compound & symmetry & theory & result \\
\hline
La5Y3As8 & R-3m & r2SCAN+rVV10 & interband ε2 (0.5 eV) 3.7; interband ε2 (0.75 eV) 9.2; interband ε2 (1 eV) 9.8; interband ε2 (1.25 eV) 9.4; interband ε2 (1.5 eV) 9.5; interband ε2 (2 eV) 8.9 \\
FeNiNaF$_6$ & P-31c & HSE06 & computed least direct gap 4.44 eV \\
YNa$_{10}$Sb$_9$Te$_{20}$ & C2/c & r2SCAN & volume 31.6 Å³ per atom \\
AlGaBSb$_3$ & Imm2 & HSE06 & computed smallest direct gap 0.563 eV \\